Simulation summary

1. TlPuI4 (C2/m): r2SCAN+rVV10 cohesive energy 3.13 eV/atom, density 5.96 g/cm³, formation energy with spin-orbit coupling -1.100 eV/atom
2. BrCaNpO₂ (P2₁/m): r²SCAN cohesive energy 5.73 eV/atom, density 5.99 g/cm³, formation energy with spin-orbit coupling -2.999 eV/atom
3. FeNi₃Pd₁₂ (P4/mmm): r²SCAN cohesive energy 4.26 eV/atom, density 11.1 g/cm³
4. Br₈InNpPb₂ (P2/m): r2SCAN+rVV10 cohesive energy 3.36 eV/atom, density 5.29 g/cm³
5. AuF₅Pd (C2/c): r²SCAN cohesive energy 2.90 eV/atom, density 6.02 g/cm³, formation energy with spin-orbit coupling -1.206 eV/atom
6. MgBe3H4F4 (C2): AFQMC cohesive energy 3.867 eV/atom
7. BaCaZn (Cmcm): r2SCAN+rVV10 cohesive energy 2.18 eV/atom, density 3.52 g/cm³
8. Ag₃As₇Sn (P2₁/m): r²SCAN cohesive energy 2.92 eV/atom, density 6.25 g/cm³, formation energy with spin-orbit coupling -0.014 eV/atom
9. Sc3C2 (P-3m1): r2SCAN+rVV10 cohesive energy 6.22 eV/atom
10. AgSr₄ (Fdd2): r²SCAN cohesive energy 2.09 eV/atom, density 3.07 g/cm³
11. AgCe₂KSe₄ (Cmcm): r2SCAN+rVV10 cohesive energy 4.68 eV/atom, density 5.36 g/cm³
12. La₃N₄Ta (Pmn2₁): r²SCAN cohesive energy 6.33 eV/atom, density 7.00 g/cm³, formation energy with spin-orbit coupling -1.467 eV/atom
13. BrHTl (Immm): AFQMC cohesive energy 2.642 eV/atom
14. Li₂NaO₃ (R32): AFQMC cohesive energy 3.418 eV/atom
15. Br₁₀Ce₆Co (P1̄): r2SCAN+rVV10 cohesive energy 4.45 eV/atom, density 4.99 g/cm³